First-principles data

Q: What does PET-OMat-S (machine-learned potential) give for NbCrSi (P-62m)?
A: The conventional cell volume (Z = 3) is 127.7 Å³.

Q: What does PBE give for InGaBP3 (Cm)?
A: The unit-cell volume (Z = 4) is 457.2 Å³.

Q: What does r2SCAN give for KMo(CO₃)₂ (R-3)?
A: The cell volume (hexagonal axes, 30 atoms) is 386.1 Å³.

Task: estimate the r2SCAN+rVV10 result for Cs2Sr2BiAs (P4mm).
Answer: volume of the conventional unit cell (6 atoms) 268.1 Å³

Q: What does r2SCAN+rVV10 give for CoGeMoSe6 (P21/c)?
A: The volume of the unit cell is 1688 Å³ and the number of atoms in the cell is 72.

Q: What does r2SCAN+U give for Ba₇Ca₂Mn₅O₂₀ (C2)?
A: The cell volume is 1006 Å³, the number of atoms in the cell is 68 and the volume per atom is 14.80 Å³.

Task: estimate the r2SCAN result for Zr₃Ir (Pm-3n).
Answer: unit cell volume 157.8 Å³ and number of atoms in the cell 8

Q: What does PBEsol give for Ta₃Mo (Imma)?
A: The cell volume V is 272.0 Å³ and the number of atoms in the cell is 16.